crystal	space group	system	functional	result
Ti4PbC3	P63/mmc	-	G0W0@r2SCAN	lifetime of electrons at 2 eV by G0W0 5.7 fs; inelastic mean free path of electrons at 2 eV by G0W0 1.4 nm; inelastic mean free path of electrons at 5 eV by G0W0 0.5 nm; lifetime of holes at 2 eV by G0W0 16.4 fs; inelastic mean free path of holes at 2 eV by G0W0 4.7 nm
Pd1 Sr1 Tl2	Cmcm	-	G0W0@r2SCAN	lifetime of electrons at 2 eV by G0W0 8.5 fs; inelastic mean free path of electrons at 2 eV by G0W0 4.8 nm; inelastic mean free path of electrons at 5 eV by G0W0 0.8 nm; lifetime of holes at 2 eV by G0W0 9.4 fs; inelastic mean free path of holes at 2 eV by G0W0 2.4 nm
Al1 Ta1	Cmmm	-	G0W0@r2SCAN	lifetime of electrons at 2 eV by G0W0 9.5 fs; inelastic mean free path of electrons at 2 eV by G0W0 7.2 nm; inelastic mean free path of electrons at 5 eV by G0W0 1.6 nm; lifetime of holes at 2 eV by G0W0 7.4 fs; inelastic mean free path of holes at 2 eV by G0W0 3.5 nm
HfTa3C2	P-3m1	-	G0W0@r2SCAN	lifetime of electrons at 2 eV by G0W0 10.1 fs; inelastic mean free path of electrons at 2 eV by G0W0 5.0 nm; inelastic mean free path of electrons at 5 eV by G0W0 0.7 nm; lifetime of holes at 2 eV by G0W0 3.9 fs; inelastic mean free path of holes at 2 eV by G0W0 1.1 nm
Ge1 Ni3 Y4	Pmm2	-	G0W0@r2SCAN	lifetime of electrons at 2 eV by G0W0 3.6 fs; inelastic mean free path of electrons at 2 eV by G0W0 1.2 nm; inelastic mean free path of electrons at 5 eV by G0W0 0.3 nm; lifetime of holes at 2 eV by G0W0 4.3 fs; inelastic mean free path of holes at 2 eV by G0W0 0.4 nm
Ni1 Ta3 Ti4	Im3̄m	-	G0W0@r2SCAN	lifetime of electrons at 2 eV by G0W0 3.8 fs; inelastic mean free path of electrons at 2 eV by G0W0 1.1 nm; inelastic mean free path of electrons at 5 eV by G0W0 0.4 nm; lifetime of holes at 2 eV by G0W0 3.9 fs; inelastic mean free path of holes at 2 eV by G0W0 0.7 nm
As1 Li1 Sn1	R3̄m	-	G0W0@r2SCAN	lifetime of electrons at 2 eV by G0W0 9.4 fs; inelastic mean free path of electrons at 2 eV by G0W0 5.0 nm; inelastic mean free path of electrons at 5 eV by G0W0 1.77 nm; lifetime of holes at 2 eV by G0W0 18.3 fs; inelastic mean free path of holes at 2 eV by G0W0 10.0 nm
Sb1 Te2 Y3	Immm	start: r²SCAN	G0W0@r2SCAN	lifetime of electrons at 2 eV by G0W0 3.8 fs; inelastic mean free path of electrons at 2 eV by G0W0 1.5 nm; lifetime of holes at 2 eV by G0W0 15.0 fs; inelastic mean free path of holes at 2 eV by G0W0 5.4 nm; inelastic mean free path of electrons at 5 eV by G0W0 0.7 nm
C1 Hf2 P1	P6₃/mmc	-	G0W0@r2SCAN	lifetime of electrons at 2 eV by G0W0 10.9 fs; inelastic mean free path of electrons at 2 eV by G0W0 7.1 nm; inelastic mean free path of electrons at 5 eV by G0W0 1.2 nm; lifetime of holes at 2 eV by G0W0 13.6 fs; inelastic mean free path of holes at 2 eV by G0W0 7.2 nm